Formula & Space group & Functional & Remark & Mean linear thermal expansion coefficient at 300 K [10⁻⁶/K] & Mean Grüneisen parameter at 300 K & Entropy at 298.15 K [J/(mol K)] \\
\hline
GaAlSb2 & I-42d & DFT-PBEsol & doubtful: differences from other cells or methods may come from unequal k-meshes, smearings or other settings & 4.635 & 0.551 & 144.84 \\